TiGaPt10P2 (space group I4/mmm); optPBE-vdW; volume of the unit cell: 440.5 Å³; number of atoms in the cell: 28
V2Mo (space group P-3m1); PBEsol; volume of the unit cell (3 atoms): 41.10 Å³